First-principles data

perovskite LuGaO3 (Pnma), (100) surface, 11.0 Å film; r2SCAN+rVV10; surface EA 3.44 eV
monoclinic LaTl5Te4(100) surface (C2/m), 9.9 Å film; DFT-HSE06; surface EA 2.44 eV
monoclinic AgV3O8(10-1) surface (P21/m), half a layer of Ag termination above O, from the bulk band edges; DFT-HSE06; surface EA 4.67 eV
rhombohedral C8H2Mn2O6(11-20) surface (R-3), Mn termination above O, from the bulk band edges; DFT-HSE06; surface EA 2.76 eV
rhombohedral YInTeSe(11-20) surface (R3m), YInTeSe termination above YInTeSe, from the bulk band edges; r2SCAN+rVV10; surface EA 3.22 eV
orthorhombic CsEuBr3(010) surface (Pnma), Br termination above Eu, from the bulk band edges; DFT-HSE06; surface EA 1.42 eV
rhombohedral Sr6YGa(BO3)6(3-2-12) surface (R-3), O termination above O and 2 O, from the bulk band edges; DFT-HSE06; surface EA 0.74 eV
cubic Ba2ZnTeO6(100) surface (Fm-3m), ZnTeO4 termination above O, from the bulk band edges; DFT-r2SCAN; surface EA 5.22 eV
weberite-type La3NbO7(100) surface (Pnma), half a layer of O termination above LaNb, half a layer of O, La4O6 and 4 O, from the bulk band edges; DFT-HSE06; surface EA 1.78 eV
tetragonal AgCd2GaO4(100) surface (I-42m), 5.1 Å film; DFT (LDA); surface EA 5.75 eV
tetragonal ordered Mg0.5Zn0.5SiP2(101) surface (I-4), half a layer of P termination above Mg, from the bulk band edges; DFT-HSE06; surface EA 3.21 eV
monoclinic AgGeTaO5(110) surface (C2/c), O termination above AgGe, from the bulk band edges; DFT-r2SCAN; surface EA 3.91 eV
Te (R-3), (02-21) surface, ending in Te over Te, from the bulk band edges; DFT-HSE06; surface EA 4.30 eV; vs experiment: Te (hexagonal, P3121): surface electron affinity = 4.44 eV
monoclinic NbVO5(010) surface (P21/m), 5.5 Å film; r2SCAN+D3(BJ); surface EA 4.94 eV
rhombohedral La3ScO6(11-20) surface (R-3), half a layer of La termination above O, from the bulk band edges; DFT-r2SCAN; surface EA -1.14 eV
triclinic NaAu(CN3S2)2·3H2O(001) surface (P-1), H termination above O, from the bulk band edges; r2SCAN+rVV10; surface EA 2.78 eV